Computed values

1. CaB2C4 (Amm2): DFT-r2SCAN density 2.30 g/cm³, energy above the convex hull of competing phases -13 meV/atom, cohesive energy 6.74 eV/atom
2. Ni1 Te6 Zr3 (P-31m, no. 162): DFT-r2SCAN density 6.75 g/cm³, cohesive energy 4.43 eV/atom, DOS at EF 0.47 per eV per atom
3. amorphous 79.1HfO2·13Al2O3·7.9SiO2: r2SCAN+rVV10 (remark: a learned potential made the glass) density 7.772 g/cm³, tensile modulus 137.948 GPa, average cation coordination 5.785, mean bond length 2.031 angstrom, formation energy -3.551 eV/atom
4. amorphous 62.8SiO2·13.4B2O3·20.9CaO·2.9Al2O3: r2SCAN+rVV10 (remark: a learned potential made the glass) density 2.39 g/cm³
5. Sc5Se6 (C2/m): DFT-r2SCAN density 4.84 g/cm³, energy above the convex hull of competing phases -23 meV/atom, cohesive energy 5.15 eV/atom, DOS at EF 0.48 per eV per atom
6. Al2 N4 Ni1 Zr1 (Pm, no. 6): DFT-r2SCAN density 5.04 g/cm³, energy above the convex hull of competing phases 77 meV/atom, cohesive energy 5.85 eV/atom, DOS at EF 0.03 per eV per atom
7. Ba2 Bi1 Rh4 Sb3 (P-4m2, no. 115): DFT-r2SCAN density 8.85 g/cm³
8. Ca1 F4 Mg1 (P4/nbm, no. 125): DFT-r2SCAN density 3.17 g/cm³
9. amorphous Co77Si13P10: DFT-r2SCAN (remark: a learned potential made the glass) density 7.92 g/cm³
10. Ga8 O19 Ra8 (C2/m, no. 12): DFT-r2SCAN density 7.65 g/cm³, energy above the convex hull of competing phases 153 meV/atom, cohesive energy 4.82 eV/atom
11. Al2 Ge1 N4 Zn1 (Pmn21, no. 31): DFT-r2SCAN density 4.73 g/cm³, energy above the convex hull of competing phases -3 meV/atom, cohesive energy 4.95 eV/atom
12. Co5Ga8 (P4/mmm): DFT-r2SCAN density 7.94 g/cm³, energy above the convex hull of competing phases 25 meV/atom, cohesive energy 3.74 eV/atom, DOS at EF 0.43 per eV per atom